Calculated properties

| Compound | Symmetry | Theory | Electronic heat capacity coefficient γ [mJ/(mol K²)] |
|---|---|---|---|
| Ba₂NbSnO₆ | No. 123 | PBEsol+DMFT | 13.12 |
| Ta₅Co | No. 10 | PBEsol+DMFT | 19.998 |